Compound  Space group  Method  Result
Ta4CoCu  P4/mcc  DFT-r2SCAN  Ta 5d partial density of states at the Fermi level per eV per Ta atom 1.01; Co 3d partial density of states at the Fermi level per eV per Co atom 0.75; Cu 3d partial density of states at the Fermi level per eV per Cu atom 0.22
Y3ScIn  Cmcm  DFT-r2SCAN  Y 4d partial density of states at the Fermi level per eV per Y atom 0.88; Sc 3d partial density of states at the Fermi level per eV per Sc atom 0.66; In 5s partial density of states at the Fermi level per eV per In atom 0.016; In 5p partial density of states at the Fermi level per eV per In atom 0.25
Ag12Ga3Sn  P4/mmm  DFT-r2SCAN  Ag 4d partial density of states at the Fermi level per eV per Ag atom 0.059; Ga 4s partial density of states at the Fermi level per eV per Ga atom 0.12; Ga 4p partial density of states at the Fermi level per eV per Ga atom 0.63; Sn 5s partial density of states at the Fermi level per eV per Sn atom 0.11; Sn 5p partial density of states at the Fermi level per eV per Sn atom 0.63
Pd6ZnAs2  C2/m  DFT-r2SCAN  Pd 4d partial density of states at the Fermi level per eV per Pd atom 0.31; Zn 3d partial density of states at the Fermi level per eV per Zn atom 0.009; As 4s partial density of states at the Fermi level per eV per As atom 0.11; As 4p partial density of states at the Fermi level per eV per As atom 0.45
Mg3Au4  I4/mmm  DFT-r2SCAN  Au 5d partial density of states at the Fermi level per eV per Au atom 0.047
Sr3Pd2Ag  Pnma  DFT-r2SCAN  Sr 4d partial density of states at the Fermi level per eV per Sr atom 0.53; Pd 4d partial density of states at the Fermi level per eV per Pd atom 0.11; Ag 4d partial density of states at the Fermi level per eV per Ag atom 0.041
TaNbCAs  P6_3mc  DFT-r2SCAN  Ta 5d partial density of states at the Fermi level per eV per Ta atom 0.42; Nb 4d partial density of states at the Fermi level per eV per Nb atom 0.55; C 2p partial density of states at the Fermi level per eV per C atom 0.075; As 4s partial density of states at the Fermi level per eV per As atom 0.014; As 4p partial density of states at the Fermi level per eV per As atom 0.15
Ag2HgGeTe2Se2  Fmm2  r²SCAN+rVV10  Ag 4d partial density of states at the Fermi level per eV per Ag atom 0.008; Hg 5d partial density of states at the Fermi level per eV per Hg atom 0.001; Ge 4s partial density of states at the Fermi level per eV per Ge atom 0.001; Ge 4p partial density of states at the Fermi level per eV per Ge atom 0.001; Te 5s partial density of states at the Fermi level per eV per Te atom 0.00; Te 5p partial density of states at the Fermi level per eV per Te atom 0.037
YCuIn4  Cmcm  DFT-r2SCAN  Y 4d partial density of states at the Fermi level per eV per Y atom 0.66; Cu 3d partial density of states at the Fermi level per eV per Cu atom 0.082; In 5s partial density of states at the Fermi level per eV per In atom 0.099; In 5p partial density of states at the Fermi level per eV per In atom 0.22
Ta5Ru6Cu  Immm  DFT-r2SCAN  Ta 5d partial density of states at the Fermi level per eV per Ta atom 0.48; Ru 4d partial density of states at the Fermi level per eV per Ru atom 0.63; Cu 3d partial density of states at the Fermi level per eV per Cu atom 0.051
ScRuIn2  Cmcm  DFT-r2SCAN  Sc 3d partial density of states at the Fermi level per eV per Sc atom 0.44; Ru 4d partial density of states at the Fermi level per eV per Ru atom 0.43; In 5s partial density of states at the Fermi level per eV per In atom 0.040; In 5p partial density of states at the Fermi level per eV per In atom 0.27
Ba2Au6ZnSn  C2/m  DFT-r2SCAN  Ba 5d partial density of states at the Fermi level per eV per Ba atom 0.43; Au 5d partial density of states at the Fermi level per eV per Au atom 0.055; Zn 3d partial density of states at the Fermi level per eV per Zn atom 0.008; Sn 5s partial density of states at the Fermi level per eV per Sn atom 0.066; Sn 5p partial density of states at the Fermi level per eV per Sn atom 0.45
Sc3PtGa2  P4/mmm  DFT-r2SCAN  Sc 3d partial density of states at the Fermi level per eV per Sc atom 0.42; Pt 5d partial density of states at the Fermi level per eV per Pt atom 0.21; Ga 4s partial density of states at the Fermi level per eV per Ga atom 0.037; Ga 4p partial density of states at the Fermi level per eV per Ga atom 0.18
K2CePaSe4  P2/m  r²SCAN+rVV10  Ce 5d partial density of states at the Fermi level per eV per Ce atom 0.32; Ce 4f partial density of states at the Fermi level per eV per Ce atom 0.51; Pa 6d partial density of states at the Fermi level per eV per Pa atom 0.71; Pa 5f partial density of states at the Fermi level per eV per Pa atom 1.06; Se 4p partial density of states at the Fermi level per eV per Se atom 0.035
Ti2MoAl2  C2/m  DFT-r2SCAN  Ti 3d partial density of states at the Fermi level per eV per Ti atom 1.08; Mo 4d partial density of states at the Fermi level per eV per Mo atom 0.46; Al 3p partial density of states at the Fermi level per eV per Al atom 0.18
LaAc2ThP4  P2/m  r²SCAN+rVV10  P 3p partial density of states at the Fermi level per eV per P atom 0.059
EuTiN2  Pmmn  DFT-r2SCAN  Eu 5d partial density of states at the Fermi level per eV per Eu atom 0.037; Eu 4f partial density of states at the Fermi level per eV per Eu atom 0.81; Ti 3d partial density of states at the Fermi level per eV per Ti atom 0.12; N 2p partial density of states at the Fermi level per eV per N atom 0.022
Ag5AuZn6  Immm  DFT-r2SCAN  Ag 4d partial density of states at the Fermi level per eV per Ag atom 0.032; Au 5d partial density of states at the Fermi level per eV per Au atom 0.054; Zn 3d partial density of states at the Fermi level per eV per Zn atom 0.004
AgPdSbTe3  Pnma  r²SCAN+rVV10  Ag 4d partial density of states at the Fermi level per eV per Ag atom 0.046; Pd 4d partial density of states at the Fermi level per eV per Pd atom 0.071; Sb 5s partial density of states at the Fermi level per eV per Sb atom 0.008; Sb 5p partial density of states at the Fermi level per eV per Sb atom 0.21; Te 5s partial density of states at the Fermi level per eV per Te atom 0.013; Te 5p partial density of states at the Fermi level per eV per Te atom 0.16
Ti4Fe3Cu  P4/mmm  DFT-r2SCAN  Ti 3d partial density of states at the Fermi level per eV per Ti atom 0.64; Fe 3d partial density of states at the Fermi level per eV per Fe atom 0.53; Cu 3d partial density of states at the Fermi level per eV per Cu atom 0.21
Ba6Au3IBr2  C2/m  r²SCAN+rVV10  Ba 5d partial density of states at the Fermi level per eV per Ba atom 0.31; Au 5d partial density of states at the Fermi level per eV per Au atom 0.008; I 5p partial density of states at the Fermi level per eV per I atom 0.020; Br 4p partial density of states at the Fermi level per eV per Br atom 0.013
Ca2PdGa3  Cm  DFT-r2SCAN  Ca 3d partial density of states at the Fermi level per eV per Ca atom 0.27; Pd 4d partial density of states at the Fermi level per eV per Pd atom 0.15; Ga 4s partial density of states at the Fermi level per eV per Ga atom 0.036; Ga 4p partial density of states at the Fermi level per eV per Ga atom 0.31
diplatinum silicide  I4/mmm  DFT-r2SCAN  Pt 5d partial density of states at the Fermi level per eV per Pt atom 0.17; Si 3p partial density of states at the Fermi level per eV per Si atom 0.20
Ag4Au2Bi3  C2/m  DFT-r2SCAN  Ag 4d partial density of states at the Fermi level per eV per Ag atom 0.055; Au 5d partial density of states at the Fermi level per eV per Au atom 0.088; Bi 6s partial density of states at the Fermi level per eV per Bi atom 0.021; Bi 6p partial density of states at the Fermi level per eV per Bi atom 0.65
ScRu5Al4  P4/mmm  DFT-r2SCAN  Sc 3d partial density of states at the Fermi level per eV per Sc atom 0.37; Ru 4d partial density of states at the Fermi level per eV per Ru atom 1.37; Al 3p partial density of states at the Fermi level per eV per Al atom 0.22
Au6Bi5  Cmmm  DFT-r2SCAN  Au 5d partial density of states at the Fermi level per eV per Au atom 0.089; Bi 6s partial density of states at the Fermi level per eV per Bi atom 0.019; Bi 6p partial density of states at the Fermi level per eV per Bi atom 0.59
V4SiTe8  F-43m  r²SCAN+rVV10  V 3d partial density of states at the Fermi level per eV per V atom 2.39; Si 3p partial density of states at the Fermi level per eV per Si atom 0.30; Te 5s partial density of states at the Fermi level per eV per Te atom 0.023; Te 5p partial density of states at the Fermi level per eV per Te atom 0.19
Co7Ir3  C2/m  DFT-r2SCAN  Co 3d partial density of states at the Fermi level per eV per Co atom 0.76; Ir 5d partial density of states at the Fermi level per eV per Ir atom 0.71
BaFePu2N4  Cmcm  DFT-r2SCAN  Ba 5d partial density of states at the Fermi level per eV per Ba atom 0.12; Fe 3d partial density of states at the Fermi level per eV per Fe atom 0.75; Pu 6d partial density of states at the Fermi level per eV per Pu atom 0.18; Pu 5f partial density of states at the Fermi level per eV per Pu atom 1.28; N 2p partial density of states at the Fermi level per eV per N atom 0.041
Rh6IrCu  P4/mmm  DFT-r2SCAN  Rh 4d partial density of states at the Fermi level per eV per Rh atom 1.29; Ir 5d partial density of states at the Fermi level per eV per Ir atom 1.15; Cu 3d partial density of states at the Fermi level per eV per Cu atom 0.63
Nb3Fe8Al  P3m1  DFT-r2SCAN  Nb 4d partial density of states at the Fermi level per eV per Nb atom 1.17; Fe 3d partial density of states at the Fermi level per eV per Fe atom 0.57; Al 3p partial density of states at the Fermi level per eV per Al atom 0.24
YCuAl2  R-3m  DFT-r2SCAN  Y 4d partial density of states at the Fermi level per eV per Y atom 1.09; Cu 3d partial density of states at the Fermi level per eV per Cu atom 0.12; Al 3p partial density of states at the Fermi level per eV per Al atom 0.32